{"formula": "Y2Cu2O5", "sg": "Pna2_1", "xc": "r²SCAN+U", "remark": "the magnetic order is undecided", "net moment [μB/atom]": 0.0}
{"formula": "Cu", "xc": "PBEsol", "net moment [μB/atom]": 0.0}
{"formula": "ErRu3O9", "sg": "R-3m", "xc": "r²SCAN", "remark": "4f moments left out", "net moment [μB/atom]": 0.0}
{"formula": "AgMo2(PO4)3", "sg": "C2", "xc": "r²SCAN+U", "net moment [μB/atom]": 0.0}
{"formula": "LiLaSnBi", "sg": "P4/nmm", "xc": "r²SCAN+rVV10", "net moment [μB/atom]": 0.0}
{"formula": "ScMnFe", "sg": "Imma", "xc": "r²SCAN", "net moment [μB/atom]": 0.0}
{"formula": "Rh2RuO6", "sg": "P4_2/mnm", "xc": "r²SCAN", "net moment [μB/atom]": 0.0}
{"formula": "HoMnPS", "sg": "P3m1", "xc": "r²SCAN+rVV10", "remark": "4f moments left out", "net moment [μB/atom]": 0.0}
{"formula": "Li2MnTi2S6", "sg": "C2/m", "xc": "r²SCAN", "net moment [μB/atom]": 0.5}
{"formula": "MgVCo4Ga2", "sg": "P4/mmm", "xc": "vdW-DF-cx", "net moment [μB/atom]": 0.1}
{"formula": "NaFeTiS3", "sg": "P2_1/m", "xc": "r²SCAN", "net moment [μB/atom]": 0.0}
{"formula": "Ce3ThU2N6", "sg": "C2/m", "xc": "r²SCAN", "net moment [μB/atom]": 0.0}
{"formula": "Rh2FeGa", "sg": "P4/mmm", "xc": "r²SCAN", "net moment [μB/atom]": 0.0}
{"formula": "PaTi4S8", "sg": "R-3m", "xc": "r²SCAN", "net moment [μB/atom]": 0.1}
{"formula": "LaCo2Ge2", "sg": "I4/mmm", "case": "on the lattice of LaAu2Ge2", "xc": "PBEsol", "net moment [μB/atom]": 0.3}
{"formula": "Li2FeF4", "sg": "P2_1/c", "xc": "r²SCAN+U", "net moment [μB/atom]": 0.0}